{"formula": "YLuZn17", "sg": "R3m", "xc": "r2SCAN", "unit cell volume (hexagonal axes, Z = 3) [Å³]": 875.6}
{"formula": "YPt2Cd", "sg": "Fm-3m, no. 225", "xc": "r2SCAN", "unit cell volume [Å³]": 306.6, "number of formula units Z": 4, "volume per atom [Å³]": 19.16}